formula, symmetry, theory, result
NiPtSb₄, P2/m, DFT-r2SCAN, average Bader volume per Ni atom 14.3 Å^3; average Bader volume per Pt atom 22.8 Å^3; average Bader volume per Sb atom 24.5 Å^3
monoclinic KClO₃, -, DFT-r2SCAN, average Bader volume per K atom 19.8 Å^3; average Bader volume per Cl atom 12.3 Å^3; average Bader volume per O atom 17.3 Å^3
Hf₃NiRh₂Ga₂Al, Amm2, DFT-r2SCAN, average Bader volume per Hf atom 13.6 Å^3; average Bader volume per Ni atom 18.0 Å^3; average Bader volume per Rh atom 22.7 Å^3; average Bader volume per Ga atom 16.1 Å^3; average Bader volume per Al atom 9.5 Å^3
Pt2Cu2Au3, P-1, DFT-r2SCAN, average Bader volume per Pt atom 17.1 Å^3; average Bader volume per Cu atom 11.1 Å^3; average Bader volume per Au atom 17.0 Å^3
La₃YS₄, C2/m, DFT-r2SCAN, average Bader volume per La atom 22.7 Å^3; average Bader volume per Y atom 15.6 Å^3; average Bader volume per S atom 27.8 Å^3
Y₂InGa₂, P4/mbm, DFT-r2SCAN, average Bader volume per Y atom 17.2 Å^3; average Bader volume per In atom 29.4 Å^3; average Bader volume per Ga atom 25.3 Å^3
La₅Co₃, P1̄, DFT-r2SCAN, average Bader volume per La atom 27.8 Å^3; average Bader volume per Co atom 24.5 Å^3
LaPd₆Si₆, Ibam, DFT-r2SCAN, average Bader volume per La atom 20.5 Å^3; average Bader volume per Pd atom 17.5 Å^3; average Bader volume per Si atom 13.0 Å^3
NaBaNdGe3O9, P212121, DFT-r2SCAN, average Bader volume per Na atom 8.9 Å^3; average Bader volume per Ba atom 24.8 Å^3; average Bader volume per Nd atom 16.9 Å^3; average Bader volume per Ge atom 8.0 Å^3; average Bader volume per O atom 16.4 Å^3
TiNbRu₂, Fm3̄m, DFT-r2SCAN, average Bader volume per Ti atom 9.3 Å^3; average Bader volume per Nb atom 13.2 Å^3; average Bader volume per Ru atom 19.0 Å^3
ScHf₂Ru₃, P4/mmm, DFT-r2SCAN, average Bader volume per Sc atom 10.1 Å^3; average Bader volume per Hf atom 12.8 Å^3; average Bader volume per Ru atom 21.5 Å^3
Y4Ga3Al, Pmm2, DFT-r2SCAN, average Bader volume per Y atom 18.2 Å^3; average Bader volume per Ga atom 31.2 Å^3; average Bader volume per Al atom 27.6 Å^3
CsTlF₃, Fm3̄m, DFT-r2SCAN, average Bader volume per Cs atom 37.7 Å^3; average Bader volume per Tl atom 20.7 Å^3; average Bader volume per F atom 17.1 Å^3
CsLi₂As, Pmmn, r²SCAN+rVV10, average Bader volume per Cs atom 42.1 Å^3; average Bader volume per Li atom 4.1 Å^3; average Bader volume per As atom 55.1 Å^3
AuGa₄Te₇, Pmn2₁, r²SCAN+rVV10, average Bader volume per Au atom 32.2 Å^3; average Bader volume per Ga atom 17.9 Å^3; average Bader volume per Te atom 40.3 Å^3
Mg₂RhGe, R3m, DFT-r2SCAN, average Bader volume per Mg atom 6.8 Å^3; average Bader volume per Rh atom 31.2 Å^3; average Bader volume per Ge atom 26.0 Å^3
ZrCrSi, Pnma, DFT-r2SCAN, average Bader volume per Zr atom 14.7 Å^3; average Bader volume per Cr atom 13.7 Å^3; average Bader volume per Si atom 20.9 Å^3
ZrGa2, I41/amd, DFT-r2SCAN, average Bader volume per Zr atom 15.3 Å^3; average Bader volume per Ga atom 18.9 Å^3
Mg₄TaPd₅, P4/mmm, DFT-r2SCAN, average Bader volume per Mg atom 5.5 Å^3; average Bader volume per Ta atom 14.8 Å^3; average Bader volume per Pd atom 24.1 Å^3
Sc₅Pd₉Si₇, P6̄, DFT-r2SCAN, average Bader volume per Sc atom 11.0 Å^3; average Bader volume per Pd atom 19.1 Å^3; average Bader volume per Si atom 15.3 Å^3
LiLa(CN₂)₂, P2₁/m, DFT-r2SCAN, average Bader volume per Li atom 3.3 Å^3; average Bader volume per La atom 18.9 Å^3; average Bader volume per C atom 6.6 Å^3; average Bader volume per N atom 16.7 Å^3
MgF2, I41/amd, DFT-r2SCAN, average Bader volume per Mg atom 4.5 Å^3; average Bader volume per F atom 15.7 Å^3
Pd₃Au₂In₃, P6₃/mcm, DFT-r2SCAN, average Bader volume per Pd atom 18.3 Å^3; average Bader volume per Au atom 18.9 Å^3; average Bader volume per In atom 19.1 Å^3
Cd₂Mn₃O₈, C2/m, r²SCAN+U, average Bader volume per Cd atom 14.9 Å^3; average Bader volume per Mn atom 6.7 Å^3; average Bader volume per O atom 12.1 Å^3
Ta₂WFe, Fm3̄m, DFT-r2SCAN, average Bader volume per Ta atom 14.7 Å^3; average Bader volume per W atom 19.5 Å^3; average Bader volume per Fe atom 13.7 Å^3
YCo₂Al₅, Immm, DFT-r2SCAN, average Bader volume per Y atom 16.5 Å^3; average Bader volume per Co atom 30.4 Å^3; average Bader volume per Al atom 10.3 Å^3
Ti₃SnO, Cmcm, DFT-r2SCAN, average Bader volume per Ti atom 12.1 Å^3; average Bader volume per Sn atom 27.5 Å^3; average Bader volume per O atom 10.2 Å^3
K₃LiP₂O₇, C222₁, DFT-r2SCAN, average Bader volume per K atom 19.2 Å^3; average Bader volume per Li atom 3.1 Å^3; average Bader volume per P atom 2.9 Å^3; average Bader volume per O atom 17.3 Å^3
Nb₂Cr₄Si₅, Ibam, DFT-r2SCAN, average Bader volume per Nb atom 13.7 Å^3; average Bader volume per Cr atom 10.6 Å^3; average Bader volume per Si atom 14.9 Å^3
Ca₃Zn₂Sn₃, Cmcm, DFT-r2SCAN, average Bader volume per Ca atom 15.7 Å^3; average Bader volume per Zn atom 22.0 Å^3; average Bader volume per Sn atom 37.6 Å^3
Nb₂CrRu, P4/mmm, DFT-r2SCAN, average Bader volume per Nb atom 14.3 Å^3; average Bader volume per Cr atom 13.4 Å^3; average Bader volume per Ru atom 18.7 Å^3
CsRbSn₂Cl₆, C2/c, r²SCAN+rVV10, average Bader volume per Cs atom 38.6 Å^3; average Bader volume per Rb atom 28.8 Å^3; average Bader volume per Sn atom 28.7 Å^3; average Bader volume per Cl atom 35.5 Å^3